Computed values

1. orthorhombic SmCrO3: HSE06 hybrid DFT (remark: 4f levels left out) calculated minimum direct band gap 4.50 eV
2. CuPuBr5 (space group C2/c, No. 15): HSE06 hybrid DFT calculated minimum direct band gap 0.70 eV
3. Rb2Rh3S4 (space group Fmmm): HSE06 hybrid DFT calculated minimum direct band gap 1.66 eV
4. Ag2MgCoF6 (space group P21/c, No. 14): HSE06 hybrid DFT calculated minimum direct band gap 3.26 eV
5. RbAcPtO3 (space group C2/m, No. 12): HSE06 hybrid DFT calculated minimum direct band gap 2.77 eV, calculated band gap in the presence of spin-orbit coupling 2.13 eV, calculated min. direct gap (incl. SOC) 2.70 eV
6. Cs3InV2Cl9 (space group C2/m, No. 12): HSE06 hybrid DFT calculated minimum direct band gap 0.94 eV
7. Na2UO4 (space group Pccn, No. 56): HSE06 hybrid DFT calculated minimum direct band gap 4.03 eV, calculated band gap in the presence of spin-orbit coupling 3.37 eV, calculated min. direct gap (incl. SOC) 3.37 eV
8. Li4HgP2 (space group Cc): HSE06 hybrid DFT calculated minimum direct band gap 1.63 eV
9. C14H9MnO7 (space group P-1): HSE06 hybrid DFT calculated minimum direct band gap 3.74 eV, calculated band gap in the presence of spin-orbit coupling 3.72 eV
10. Be(NH3)2F2 (space group P21/c, No. 14): HSE06 hybrid DFT calculated minimum direct band gap 8.15 eV, calculated band gap in the presence of spin-orbit coupling 8.15 eV
11. Cu3MoAsSe3 (space group Pma2, No. 28): SCAN calculated minimum direct band gap 0.76 eV
12. CaHfN2 (space group R-3m, No. 166): HSE06 hybrid DFT calculated minimum direct band gap 2.33 eV, calculated band gap in the presence of spin-orbit coupling 1.40 eV, calculated min. direct gap (incl. SOC) 2.22 eV